The (10-1) surface of Cu4Ga3AlSe8 in P1 (ending in Cu2GaAlSe4 over Cu2Ga2Se4, from the bulk band edges) was studied in r²SCAN, where its surface ionization energy equals 5.15 eV.